Computed values

Compound	Space group	Theory	Result
Tl₅Bi	C2/m	Meep, on r2SCAN+rVV10	extinction ratio of the wire grid at 248 nm 16.8 dB; TM transmittance of the wire-grid polarizer at 248 nm 46 %
Na₂MgCd₃Al₂Te₈	P1	Meep, on r2SCAN with the gap of HSE06	extinction ratio of the wire grid at 248 nm 46.4 dB
NaInTe₂	I-42d	Meep, on r2SCAN+rVV10 with the gap of HSE06	extinction ratio of the wire grid at 248 nm 47.1 dB; TM transmittance of the wire-grid polarizer at 248 nm 42 %